Simulation summary

Q: What does rev-vdW-DF2 give for HfNbTi2O8 [P422] (remark: doubtful: a missing or small moment may come from starting with too little spin, or none)?
A: The total magnetic moment per formula unit is 0.37 μB.

Q: What does r²SCAN give for LuAuO2 [R-3m, No. 166]?
A: The total magnetic moment per formula unit is 0.00 μB.